Calculations on Y2Rh5SnB2 (P4/mbm) with DFT-r2SCAN yield an energy above the hull (EAH) of 0.0 meV per atom, an energy of cohesion of 5.98 eV per atom, an electronic DOS g(E_F) of 0.19 per eV per atom, a band value of the electronic specific heat coefficient of 4.6 mJ/(mol K²), a mass density of 9.36 g/cm³ and a heat of formation with spin-orbit effects included of -0.863 eV per atom.
Calculations on TiY₃O (Pm3̄m) with PBEsol+DMFT yield an electronic specific heat coefficient C_el/T of 21.230 mJ/(mol K²).